Simulation summary

compound & space group & method & total magnetic moment [μB/formula unit] \\
\hline
CeAgOTe & P4/nmm, #129 & r2SCAN & 0.00 \\